Simulation summary

crystal & space group & theory & result \\
\hline
Ru5Hf4Sc & P4/mmm & r2SCAN & hull distance 6 meV per atom; crystal binding energy relative to isolated atoms 6.94 eV atom⁻¹; DOS at E_F 0.23 per eV per atom; band value of the electronic specific heat coefficient 5.3 mJ/(mol K²); density 12.51 g/cm3; formation enthalpy with spin-orbit coupling -0.847 eV atom⁻¹ \\
Sn2PtIrMg4 & P-6m2 & r2SCAN & hull distance 0.0 meV per atom; crystal binding energy relative to isolated atoms 3.81 eV atom⁻¹; DOS at E_F 0.16 per eV per atom; band value of the electronic specific heat coefficient 2.96 mJ/(mol K²); density 7.75 g/cm3; formation enthalpy with spin-orbit coupling -0.532 eV atom⁻¹ \\
V3Si2 & P4/mbm & r2SCAN & hull distance 66 meV per atom; crystal binding energy relative to isolated atoms 5.21 eV atom⁻¹; DOS at E_F 0.59 per eV per atom; band value of the electronic specific heat coefficient 6.90 mJ/(mol K²); density 5.32 g/cm3 \\
RhLaAsF & P4/nmm & r2SCAN & hull distance 52 meV per atom; crystal binding energy relative to isolated atoms 5.52 eV atom⁻¹; DOS at E_F 0.29 per eV per atom; band value of the electronic specific heat coefficient 2.68 mJ/(mol K²); density 7.84 g/cm3 \\
Fe2ZrSiC & Cmcm & r2SCAN & hull distance 99 meV per atom; crystal binding energy relative to isolated atoms 5.90 eV atom⁻¹; DOS at E_F 0.36 per eV per atom; band value of the electronic specific heat coefficient 4.20 mJ/(mol K²); density 6.44 g/cm3 \\
Y3S2 & R-3c & r2SCAN & hull distance 69 meV per atom; crystal binding energy relative to isolated atoms 5.41 eV atom⁻¹; DOS at E_F 0.51 per eV per atom; band value of the electronic specific heat coefficient 6.00 mJ/(mol K²); density 4.46 g/cm3 \\
Ru3NbZr2 & Cmmm & r2SCAN & hull distance 38 meV per atom; crystal binding energy relative to isolated atoms 6.66 eV atom⁻¹; DOS at E_F 0.61 per eV per atom; band value of the electronic specific heat coefficient 8.64 mJ/(mol K²); density 9.56 g/cm3 \\
GaCuPtMg3Y3 & P-6 & r2SCAN & hull distance 15 meV per atom; crystal binding energy relative to isolated atoms 3.92 eV atom⁻¹; DOS at E_F 0.82 per eV per atom; band value of the electronic specific heat coefficient 17.46 mJ/(mol K²); density 5.66 g/cm3; formation enthalpy with spin-orbit coupling -0.599 eV atom⁻¹ \\
AuPdTi2 & P4/mmm & r2SCAN & hull distance 60 meV per atom; crystal binding energy relative to isolated atoms 4.70 eV atom⁻¹; DOS at E_F 0.81 per eV per atom; band value of the electronic specific heat coefficient 7.64 mJ/(mol K²); density 10.26 g/cm3; formation enthalpy with spin-orbit coupling -0.498 eV atom⁻¹ \\
Tl3Ca & Pm-3m & r2SCAN & hull distance 0.0 meV per atom; crystal binding energy relative to isolated atoms 2.37 eV atom⁻¹; DOS at E_F 0.48 per eV per atom; band value of the electronic specific heat coefficient 4.52 mJ/(mol K²); density 9.66 g/cm3; formation enthalpy with spin-orbit coupling -0.332 eV atom⁻¹ \\
Pd6Ca2As3 & P-62m & r2SCAN & hull distance 0.0 meV per atom; crystal binding energy relative to isolated atoms 4.16 eV atom⁻¹; DOS at E_F 0.24 per eV per atom; band value of the electronic specific heat coefficient 6.2 mJ/(mol K²); density 7.70 g/cm3 \\
InPt3Sr3 & C2/m & r2SCAN & hull distance 53 meV per atom; crystal binding energy relative to isolated atoms 4.41 eV atom⁻¹; DOS at E_F 0.36 per eV per atom; band value of the electronic specific heat coefficient 5.95 mJ/(mol K²); density 8.73 g/cm3; formation enthalpy with spin-orbit coupling -0.819 eV atom⁻¹ \\
PuCm6O12 & R-3 & r2SCAN+U & hull distance 0.0 meV per atom; DOS at E_F 0.39 per eV per atom; band value of the electronic specific heat coefficient 1.11 ×10⁻⁴ k_B/K per atom; density 11.05 g/cm3; M_tot 44 μB per formula unit \\
Ag5La2Cl12 & P-1 & r2SCAN+rVV10 & hull distance 49 meV per atom; crystal binding energy relative to isolated atoms 3.65 eV atom⁻¹; DOS at E_F 0.24 per eV per atom; band value of the electronic specific heat coefficient 10.8 mJ/(mol K²); density 4.47 g/cm3 \\
InY3 & P63/mmc & r2SCAN & hull distance 20 meV per atom; crystal binding energy relative to isolated atoms 4.04 eV atom⁻¹; DOS at E_F 0.76 per eV per atom; band value of the electronic specific heat coefficient 7.16 mJ/(mol K²); density 5.43 g/cm3 \\
Sc6RuPd & I4/mmm & r2SCAN & hull distance 74 meV per atom; crystal binding energy relative to isolated atoms 4.69 eV atom⁻¹; DOS at E_F 0.67 per eV per atom; band value of the electronic specific heat coefficient 12.72 mJ/(mol K²); density 4.68 g/cm3 \\
Sc2TaFe & P4mm & r2SCAN & hull distance 127 meV per atom; crystal binding energy relative to isolated atoms 5.11 eV atom⁻¹; DOS at E_F 1.03 per eV per atom; band value of the electronic specific heat coefficient 9.76 mJ/(mol K²); density 7.03 g/cm3; formation enthalpy with spin-orbit coupling 0.056 eV atom⁻¹ \\
Ir2O2F3 & C2/c & r2SCAN & hull distance 0.0 meV per atom; crystal binding energy relative to isolated atoms 4.52 eV atom⁻¹; DOS at E_F 0.34 per eV per atom; band value of the electronic specific heat coefficient 5.60 mJ/(mol K²); density 9.91 g/cm3; formation enthalpy with spin-orbit coupling -1.323 eV atom⁻¹ \\
OsV7 & I4/mmm & r2SCAN & hull distance 0.0 meV per atom; crystal binding energy relative to isolated atoms 5.33 eV atom⁻¹; DOS at E_F 1.02 per eV per atom; band value of the electronic specific heat coefficient 19.28 mJ/(mol K²); density 8.58 g/cm3; formation enthalpy with spin-orbit coupling -0.232 eV atom⁻¹ \\
Ba2GaSn2 & Amm2 & r2SCAN & hull distance 112 meV per atom; crystal binding energy relative to isolated atoms 3.32 eV atom⁻¹; DOS at E_F 0.43 per eV per atom; band value of the electronic specific heat coefficient 5.05 mJ/(mol K²); density 5.60 g/cm3; formation enthalpy with spin-orbit coupling -0.633 eV atom⁻¹ \\
SnAlAu & P4/nmm & r2SCAN & hull distance 56 meV per atom; crystal binding energy relative to isolated atoms 3.66 eV atom⁻¹; DOS at E_F 0.33 per eV per atom; band value of the electronic specific heat coefficient 2.34 mJ/(mol K²); density 8.84 g/cm3; formation enthalpy with spin-orbit coupling -0.258 eV atom⁻¹ \\
Ti3B2 & P4/mbm & r2SCAN & hull distance 77 meV per atom; crystal binding energy relative to isolated atoms 5.92 eV atom⁻¹; DOS at E_F 0.52 per eV per atom; band value of the electronic specific heat coefficient 6.15 mJ/(mol K²); density 4.64 g/cm3 \\
GaMn6ZrGe5 & P-6m2 & r2SCAN & hull distance 27 meV per atom; crystal binding energy relative to isolated atoms 3.91 eV atom⁻¹; DOS at E_F 0.23 per eV per atom; band value of the electronic specific heat coefficient 7.2 mJ/(mol K²); density 7.68 g/cm3 \\
Rb3Mo10O30 & C2/m & r2SCAN+U & hull distance 3 meV per atom; DOS at E_F 0.013 per eV per atom; band value of the electronic specific heat coefficient 1.3 mJ/(mol K²); density 4.43 g/cm3 \\
Al2Zn2Ag & R-3m & r2SCAN & hull distance 27 meV per atom; crystal binding energy relative to isolated atoms 2.60 eV atom⁻¹; DOS at E_F 0.22 per eV per atom; band value of the electronic specific heat coefficient 2.60 mJ/(mol K²); density 6.24 g/cm3 \\
Ce3In5 & Cmcm & r2SCAN & hull distance 0.0 meV per atom; crystal binding energy relative to isolated atoms 3.59 eV atom⁻¹; DOS at E_F 0.80 per eV per atom; band value of the electronic specific heat coefficient 15.04 mJ/(mol K²); density 7.27 g/cm3 \\
Pd6ZnAl5 & Immm & r2SCAN & hull distance 25 meV per atom; crystal binding energy relative to isolated atoms 4.52 eV atom⁻¹; DOS at E_F 0.30 per eV per atom; band value of the electronic specific heat coefficient 8.5 mJ/(mol K²); density 8.20 g/cm3 \\
AgRu2La4 & P1 & r2SCAN & hull distance 61 meV per atom; crystal binding energy relative to isolated atoms 4.70 eV atom⁻¹; DOS at E_F 0.75 per eV per atom; band value of the electronic specific heat coefficient 12.46 mJ/(mol K²); density 7.31 g/cm3 \\
Sn4Ga3PdBa2 & P-4m2 & r2SCAN & hull distance 84 meV per atom; crystal binding energy relative to isolated atoms 3.47 eV atom⁻¹; DOS at E_F 0.40 per eV per atom; band value of the electronic specific heat coefficient 9.4 mJ/(mol K²); density 6.70 g/cm3; formation enthalpy with spin-orbit coupling -0.496 eV atom⁻¹ \\
CuPdHf & I4mm & r2SCAN & hull distance 0.0 meV per atom; crystal binding energy relative to isolated atoms 5.33 eV atom⁻¹; DOS at E_F 0.36 per eV per atom; band value of the electronic specific heat coefficient 2.55 mJ/(mol K²); density 12.13 g/cm3; formation enthalpy with spin-orbit coupling -0.544 eV atom⁻¹ \\
SnInLa6 & P4/mmm & r2SCAN & hull distance 0.0 meV per atom; crystal binding energy relative to isolated atoms 4.13 eV atom⁻¹; DOS at E_F 1.11 per eV per atom; band value of the electronic specific heat coefficient 20.96 mJ/(mol K²); density 6.81 g/cm3; formation enthalpy with spin-orbit coupling -0.473 eV atom⁻¹ \\
PdGaSn & Pnma & r2SCAN & hull distance 108 meV per atom; crystal binding energy relative to isolated atoms 3.73 eV atom⁻¹; DOS at E_F 0.34 per eV per atom; band value of the electronic specific heat coefficient 2.43 mJ/(mol K²); density 8.23 g/cm3; formation enthalpy with spin-orbit coupling -0.326 eV atom⁻¹ \\